Calculated properties

Q: What does DFT (r2SCAN) give for TaCrP (P4/nmm)?
A: The plasma energy is 3.17 eV, the rms Fermi velocity ⟨v_F²⟩^(1/2) is 3.78 ×10⁵ m/s, the ρλ is 19.0 ×10⁻¹⁶ Ω m², the smallest principal plasma frequency is 2.60 eV, the ω_p,max is 3.42 eV and the ρλ product along the best axis is 16.3 ×10⁻¹⁶ Ω m².

Q: What does DFT (r2SCAN) give for La3Ge5 (Fdd2)?
A: The plasma energy is 2.00 eV, the rms Fermi velocity ⟨v_F²⟩^(1/2) is 2.74 ×10⁵ m/s, the ρλ is 36.9 ×10⁻¹⁶ Ω m², the smallest principal plasma frequency is 1.64 eV, the ω_p,max is 2.52 eV and the ρλ product along the best axis is 25.9 ×10⁻¹⁶ Ω m².